Computed values

BaPbHgO2Br2 (Cm, No. 8); vdW-DF-C09; unit cell volume (Z = 2) 338.9 Å³
barium lead vanadium sulfide (Ba3Pb3V4S16) (C2/m, No. 12); PET-OMat-S (machine-learned potential); unit cell volume (52 atoms) 1422 Å³; volume per atom 27.34 Å³
cesium iron telluride (Cs7Fe4Te8) (Cc, No. 9); r2SCAN+rVV10; unit cell volume (76 atoms) 3061 Å³; volume per atom 40.28 Å³
thorium osmium iodide (Th2OsI) (R-3m, No. 166); r2SCAN+rVV10; conventional cell volume (hexagonal axes) 373.8 Å³; number of atoms in the cell 12
zinc-blende gallium arsenide; GGA-PBEsol; cell volume 181.7 Å³; number of formula units Z 4; volume per atom 22.72 Å³
Sr2LaNbO6 (Pmm2); GGA-PBEsol; unit-cell volume (Z = 1) 171.1 Å³; volume per atom 17.11 Å³
CsTlIBr2 (P4/mmm, No. 123); GGA-PBE; cell volume V 217.0 Å³; number of atoms in the cell 5
Ni2Ga intermetallic (P63/mmc, No. 194); r²SCAN; volume of the conventional unit cell 68.70 Å³; number of formula units Z 2; volume per atom 11.45 Å³
alpha-magnesium bismuthide; GGA-PBEsol; unit cell volume (Z = 1) 137.7 Å³; volume per atom 27.54 Å³
NiPb2Bi2 intermetallic (P4bm, No. 100); r²SCAN; unit-cell volume 269.6 Å³; number of atoms in the cell 10; volume per atom 26.96 Å³
strontium gold phosphide (SrAu4P2) (R-3m, No. 166); HSE; conventional cell volume (hexagonal axes, Z = 3) 418.6 Å³; volume per atom 19.93 Å³
Fe (Fm-3m); PET-OMat-S (machine-learned potential); unit cell volume 41.32 Å³; number of atoms in the cell 4
Ta2W4Mo3 intermetallic (P4/nmm, No. 129); r²SCAN; conventional cell volume 290.9 Å³; number of atoms in the cell 18
In8PbSn2 intermetallic (I4/mmm, No. 139); r²SCAN; unit-cell volume (22 atoms) 593.8 Å³
RuAl2 (I4/mmm); PET-OMAD-S (machine-learned potential); cell volume V (6 atoms) 81.96 Å³
lithium magnesium bismuth arsenide (Li4Mg4Bi3As) (P-43m, No. 215); PBEsol+D3; unit-cell volume 280.3 Å³; number of atoms in the cell 12